We ran r2SCAN on calcium orthogermanate in No. 70 (at 600 K) and found that its cutoff frequency for 50% of the phonon heat transport is 74 cm^-1 and its cutoff frequency for 90% of the phonon heat transport is 212 cm^-1.

When SrPb2P2 in No. 166 is calculated with r²SCAN+rVV10, the formation energy is -0.64 eV per atom.

When AuVTe4 in No. 14 is calculated with r²SCAN+rVV10, the N(E_F) including spin-orbit coupling is 0.36 per eV per atom.

When C12H14N2O2S2 in P-1 is calculated with r²SCAN+rVV10, the mean Bader charge on carbon atoms is 0.26 e, the mean Bader charge on hydrogen atoms is 0.12 e, the mean Bader charge on oxygen atoms is -1.20 e, the mean Bader charge on nitrogen atoms is -1.30 e and the mean Bader charge on sulfur atoms is 0.09 e.

We ran r2SCAN on Ca2Au4Al3Sn in No. 115 and found that its mean Bader charge on calcium atoms is 1.45 e, its mean Bader charge on gold atoms is -1.96 e, its mean Bader charge on aluminum atoms is 1.58 e and its mean Bader charge on tin atoms is 0.18 e.

When NH4Zr2(PO4)3 in No. 161 is calculated with r2SCAN, the ab-plane effective electron mass is 7.3 m_0 and the electron effective mass along c is 3.8 m_0.

When PdPbF6 in No. 148 is calculated with HSE06 (remark: doubtful: it relaxed to a cell whose proportions differ from the given one's by over 8%), the single-crystal elastic constant C13 is 6.12 GPa, the single-crystal elastic constant C33 is 25.15 GPa, the single-crystal elastic constant C44 is 17.65 GPa, the ν (Hill average) is -0.023, the speed of sound (longitudinal, polycrystalline) is 1.993 km s⁻¹ and the polycrystalline transverse sound velocity is 1.425 km s⁻¹.

When the (010) surface plane of monoclinic strontium orthosilicate (terminated by half a plane of Sr2O2, with Sr beneath, from the bulk band edges) is calculated with r2SCAN, the VBM depth below vacuum is 4.49 eV.

We ran r2SCAN on Ga2TiO5 in No. 15 and found that its K_0 is 219 GPa.

We ran r2SCAN on TiWP2 in No. 44 and found that its main component V_zz of the EFG tensor at Ti is 2.10 ×10²¹ V/m², its EFG asymmetry (Ti) is 0.63, its magnitude of C_Q(Ti) is 12.5 MHz, its frequency of the uppermost Ti NQR line is 2.57 MHz, its main component V_zz of the EFG tensor at W is -9.91 ×10²¹ V/m² and its EFG asymmetry (W) is 0.55.

When Ca3Zn4Ge4 in No. 71 is calculated with r2SCAN, the magnetic moment per atom is 0.00 μB/atom.

We ran r²SCAN+rVV10 on C15H9Br3N2O4S in P-1 and found that its m_h* at 12° from [101] is 2.4 m_0, its m_h* at 17° from [110] is 9.2 m_0 and its m_h* at 21° from [1−1−1] is 18 m_0.

We ran r2SCAN on YIrIn5 in No. 123 and found that its CIELAB lightness L* is 80, its colour parameter a* is 1, its color parameter b* is 1 and its chroma (C*_ab) is 2.

When ZnRuO4 in No. 13 (at 300 K) is calculated with r2SCAN, the median group velocity of heat-carrying phonons along the direction of highest thermal conductivity is 2.6 km s⁻¹ and the median relaxation time of heat-carrying phonons along the highest-κ direction is 4.8 ps.

When BaSrPd in No. 160 is calculated with r²SCAN+rVV10, the sliding barrier ΔE_slide is 1.95 meV/Å² and the barrier height for layer gliding (at the higher-barrier gap where there are two) is 1.95 meV/Å².

When CsK2WF6 in No. 14 is calculated with r²SCAN+U, the electron effective mass at 2° from the a axis is 0.53 m_0, the m_e* (2° from c*) is 0.56 m_0 and the electron effective mass along the b axis is 0.60 m_0.

When K vacancy in K3P6N11 in P4132 (site 4a at 0.38 0.38 0.38, in equilibrium with the phases into which the crystal would decompose) is calculated with r²SCAN with HSE06 band edges (remark: further charges may be stable), the defect formation energy of the 0 charge state for E_F at the valence band edge is 2.92 eV and the defect formation energy of the -1 charge state for E_F at the valence band edge is 3.75 eV.

When a Ti-site vacancy (VTi) in Ba4PtTi2O10 in No. 64 is calculated with r²SCAN with HSE06 band edges, the (3-/4-) defect level above the top of the valence band is 1.73 eV and the (3-/4-) defect level below the bottom of the conduction band is 1.97 eV.

We ran r²SCAN+rVV10 with HSE06 band edges on the P21/c NdSe2(100)/Fd-3m Ge(110) heterointerface, coincidence cell 2 (remark: 4f levels left out) and found that its valence-band edge of NdSe2 above that of Ge is -0.483 eV and its conduction-band edge of NdSe2 above that of Ge is -0.710 eV.

When a substitutional Se impurity at the Br site (SeBr) in praseodymium oxybromide in No. 129 (in the growth that favours it most) is calculated with r²SCAN+rVV10 with HSE06 band edges, the defect formation energy of the +3 charge state for E_F at the valence band edge is -0.09 eV, the defect formation energy of the +2 charge state for E_F at the valence band edge is -0.02 eV, the defect formation energy of the +1 charge state for E_F at the valence band edge is 0.32 eV, the defect formation energy of the 0 charge state for E_F at the valence band edge is 1.14 eV and the defect formation energy of the -1 charge state for E_F at the valence band edge is 2.99 eV.

We ran LDA on InGaBi2 in I-42d and found that its computed band gap is 0.00 eV.

When P on N's site next to interstitial Be in wurtzite GaN in P63mc is calculated with HSE06 (remark: the host may rearrange around P_N–Be_i(0); shallow levels aren't counted), the min. stable charge state is 0 e.

We ran r2SCAN on the (001) surface plane of CuInTiS4 in No. 74 (terminated by 2 S, with 2 In beneath and, on the other side, Cu-terminated, with Ti2S4 beneath) and found that its avg. surface energy γ_s is 0.53 J m-2 and its mean surface stress (f_xx + f_yy)/2 (tension positive) is 0.6 N/m.

We ran r2SCAN on AgMg2InS4 in No. 8 and found that its first-neighbor distance r(Mg–S) is 2.41 Å, its first-neighbor distance r(In–S) is 2.42 Å and its first-neighbor distance r(Ag–S) is 2.50 Å.